{"formula": "tetragonal ordered LaRh₂In₀.₅Ga₁.₅", "sg": "P4̄m2", "xc": "r2SCAN", "remark": "metallic, and in good metals electrons carry most of the heat", "bulk over shear modulus": 4.06, "longitudinal sound speed [km/s]": 4.32, "transverse sound speed [km/s]": 1.86, "mean sound speed [km/s]": 2.10, "Debye temperature [K]": 232, "minimum lattice thermal conductivity [W/(m K)]": 0.62}
{"formula": "triclinic CdC₇H₂O₆·3H₂O", "sg": "P1", "xc": "r2SCAN", "bulk over shear modulus": 2.15, "longitudinal sound speed [km/s]": 4.45, "transverse sound speed [km/s]": 2.38, "mean sound speed [km/s]": 2.66, "Debye temperature [K]": 373, "minimum lattice thermal conductivity [W/(m K)]": 1.1}
{"formula": "tetragonal ordered Hf₀.₅Zr₀.₅NiPdIn", "sg": "P4̄m2", "xc": "r2SCAN", "remark": "metallic, and in good metals electrons carry most of the heat", "bulk over shear modulus": 3.45, "longitudinal sound speed [km/s]": 4.55, "transverse sound speed [km/s]": 2.08, "mean sound speed [km/s]": 2.35, "Debye temperature [K]": 274, "minimum lattice thermal conductivity [W/(m K)]": 0.75}
{"formula": "tetragonal Cu2 Hf1 Mn1 S4", "sg": "I4̄2m", "xc": "r2SCAN", "bulk over shear modulus": 3.93, "longitudinal sound speed [km/s]": 4.46, "transverse sound speed [km/s]": 1.94, "mean sound speed [km/s]": 2.20, "Debye temperature [K]": 240, "minimum lattice thermal conductivity [W/(m K)]": 0.63}
{"formula": "rhombohedral Au4 La1 Pt1", "sg": "R3m", "xc": "r2SCAN", "remark": "metallic, and in good metals electrons carry most of the heat", "bulk over shear modulus": 3.92, "longitudinal sound speed [km/s]": 3.39, "transverse sound speed [km/s]": 1.48, "mean sound speed [km/s]": 1.67, "Debye temperature [K]": 183, "minimum lattice thermal conductivity [W/(m K)]": 0.48}
{"formula": "triclinic Zn(IO₃)₂·2H₂O", "sg": "P1̄", "xc": "r2SCAN+rVV10", "bulk over shear modulus": 1.65, "longitudinal sound speed [km/s]": 3.87, "transverse sound speed [km/s]": 2.24, "mean sound speed [km/s]": 2.49, "Debye temperature [K]": 331, "minimum lattice thermal conductivity [W/(m K)]": 0.93}
{"formula": "orthorhombic Hg1 Na2 Pb1", "sg": "Cmcm", "xc": "r2SCAN", "remark": "metallic, and in good metals electrons carry most of the heat", "bulk over shear modulus": 1.66, "longitudinal sound speed [km/s]": 2.26, "transverse sound speed [km/s]": 1.31, "mean sound speed [km/s]": 1.45, "Debye temperature [K]": 141, "minimum lattice thermal conductivity [W/(m K)]": 0.29}
{"formula": "trigonal Al2 F9 V1", "sg": "P3̄m1", "xc": "r2SCAN+U", "bulk over shear modulus": 1.89, "longitudinal sound speed [km/s]": 8.48, "transverse sound speed [km/s]": 4.72, "mean sound speed [km/s]": 5.26, "Debye temperature [K]": 674, "minimum lattice thermal conductivity [W/(m K)]": 1.8}
{"formula": "orthorhombic P1 Sr4", "sg": "Fdd2", "xc": "r2SCAN+rVV10", "remark": "metallic, and in good metals electrons carry most of the heat", "bulk over shear modulus": 1.69, "longitudinal sound speed [km/s]": 3.44, "transverse sound speed [km/s]": 1.98, "mean sound speed [km/s]": 2.20, "Debye temperature [K]": 184, "minimum lattice thermal conductivity [W/(m K)]": 0.32}
{"formula": "triclinic Cr11 Ni1 S16", "sg": "P1̄", "xc": "r2SCAN", "bulk over shear modulus": 1.69, "longitudinal sound speed [km/s]": 5.98, "transverse sound speed [km/s]": 3.44, "mean sound speed [km/s]": 3.82, "Debye temperature [K]": 444, "minimum lattice thermal conductivity [W/(m K)]": 1.1}
{"formula": "AgZn2MnSe4", "sg": "I-42m", "xc": "r2SCAN", "remark": "metallic, and in good metals electrons carry most of the heat", "bulk over shear modulus": 3.80, "longitudinal sound speed [km/s]": 3.86, "transverse sound speed [km/s]": 1.70, "mean sound speed [km/s]": 1.92, "Debye temperature [K]": 199, "minimum lattice thermal conductivity [W/(m K)]": 0.49}
{"formula": "orthorhombic Bi2 In4 Mg1", "sg": "Cmmm", "xc": "r2SCAN+rVV10", "remark": "metallic, and in good metals electrons carry most of the heat", "bulk over shear modulus": 5.09, "longitudinal sound speed [km/s]": 2.50, "transverse sound speed [km/s]": 0.98, "mean sound speed [km/s]": 1.12, "Debye temperature [K]": 109, "minimum lattice thermal conductivity [W/(m K)]": 0.27}